Computed values

| compound | symmetry | theory | ρλ product along the least favorable axis [×10⁻¹⁶ Ω m²] |
|---|---|---|---|
| Ga4Pd3NiSr2 | P-4m2 | DFT (r2SCAN) | 27.1 |